Calculated properties

When Mo3W2Ta3 (space group Immm) is calculated with r²SCAN, the L* (CIELAB colour) is 79, the CIELAB red-green coordinate a* is 2, the color parameter b* is 3 and the CIELAB chroma C* is 3.
When K2VO9Se2 (space group Cc) is calculated with r²SCAN, the net magnetization is 0.00 μB/atom.
When Be incorporated on the Si sublattice (Be_Si) (site 2 of 2) in coesite (SiO2) (space group C2/c) (1 in 8) is calculated with PBEsol, the substitution energy E_sub is 6.18 eV.
We ran r2SCAN+rVV10 on glassy AsSbSeS (atomic ratio As:Sb:Se:S = 17:50:24:9) (remark: a learned potential made the glass; this method failed its lab check; its conductivities tend to be low) and found that its thermal conductivity at room temperature from Allen-Feldman theory is 0.169 W/(m K) and its thermal diffusivity coefficient at room temperature is 0.125 mm²/s.
We ran r²SCAN on CoFeP4 (space group P2/m) and found that its bulk modulus B is 173 GPa.
When Au2Ag6Pt19Ni6Co2Hf (space group P-3m1) is calculated with r²SCAN (remark: the magnetic order is undecided), the net magnetization is 0.00 μB/atom.
We ran HSE06 on Ta2Te3 (space group P21/m) and found that its calculated electronic band gap Eg with SOC included is 0.00 eV.
When hexagonal Al4SiC4 is calculated with r2SCAN shifted to the HSE06 gap, the long-wavelength limit of the optical refractive index n∞ is 2.59, the high-frequency relative permittivity is 6.72, the refractive index at 589 nm is 2.71, the long-wavelength Δn is 0.168, the double refraction for 589 nm light is 0.201 and the E_onset (direct absorption, α = 1/μm) is 3.68 eV.
We ran r²SCAN on ZnCdHgF6 (space group P-31c) and found that its cell volume per atom is 13.9 Å3/atom.
We ran r2SCAN+rVV10 on SnCdCu2Te3Se (space group Cm) and found that its calculated E_gap is 0.11 eV.
We ran AMSET without the carriers' screening of phonons (r2SCAN's bands fitted to HSE06's, with spin-orbit coupling) on Te3S (space group P3121) (temperature: 600, bands: hse06, carriers: electrons, doping: 19) and found that its AMSET thermopower at n = 10¹⁹ cm⁻³ and T = 600 K is -388 uV/K, its n-type PF_max at 600 K calculated with AMSET is 20.7 μW/(cm K²), its peak n-type thermoelectric power factor S²σ at 600 K along the most favorable axis, from AMSET is 21.3 μW/(cm K²), its AMSET n-type PF_best/PF_worst at 600 K and the optimal doping for the best axis is 1.0 and its maximum figure of merit zT under electron doping at 600 K using an assumed lattice thermal conductivity is 0.82.
We ran PET-OMAD-S (machine-learned potential) on CrTa4 (space group R-3m) and found that its cell volume per atom is 16.4 Å3/atom.
We ran HSE06 with spin–orbit coupling on hole transport in Cr2PbK2O8 (space group R-3m) (remark: The holes are so heavy that they may hop rather than move in bands, which the calculation assumes) and found that its Seebeck coefficient S at T = 900 K and doping concentration 1e+18 cm⁻³ is 830 uV/K, its Seebeck coefficient S at T = 900 K and doping concentration 1e+19 cm⁻³ is 632 uV/K, its Seebeck coefficient S at T = 900 K and doping concentration 1e+20 cm⁻³ is 433 uV/K and its Seebeck coefficient S at T = 900 K and doping concentration 1e+21 cm⁻³ is 230 uV/K.
We ran r²SCAN on GaPdSr (space group P63/mmc) and found that its N(EF) is 0.61 per eV per atom.
When Mn2Ba3S7 (space group I4/mmm) is calculated with r²SCAN, the EFG Vzz (Mn) is -0.32 ×10²¹ V/m², the ηQ(Mn) is 0.00, the modulus of the manganese nuclear quadrupole coupling e²Qq/h is 2.54 MHz and the position of the highest-frequency peak in the manganese NQR spectrum is 0.763 MHz.
When Al2GaAgLi4 (space group P-4m2) is calculated with r²SCAN, the EFG Vzz (Al) is -0.14 ×10²¹ V/m², the ηQ(Al) is 0.87, the modulus of the aluminum nuclear quadrupole coupling e²Qq/h is 0.484 MHz and the position of the highest-frequency peak in the aluminum NQR spectrum is 0.131 MHz.